| compound | space group | system | functional | remark | energy measured from that of the P-3m1 ordering with an unlike-pair fraction of 25% [meV per atom] |
|---|---|---|---|---|---|
| NbSeS | P-3m1 | P-3m1 order with 12% unlike pairs | HSE06+D3(BJ) | doubtful: it includes the strain energy of another functional's geometry | -4.280 |